Calculated properties

C4H16I4N2O2Pb (space group P21/c) by r2SCAN shifted to the HSE06 gap + SOC -> theoretical blueshift of the absorption onset from the bandgap 0.00 eV, direct optical absorption onset E_onset at 10 μm⁻¹ 2.67 eV, direct absorption coefficient at 589 nm 3.1 per μm, theoretical maximum power conversion efficiency of a 0.5 μm thick solar cell from direct absorption 27.3 %
TiIBr (space group Pmn21) by r2SCAN+U+rVV10 -> energy above the convex hull 7 meV atom⁻¹, ρ 4.53 g/cc, E_form (SOC) -1.224 eV/atom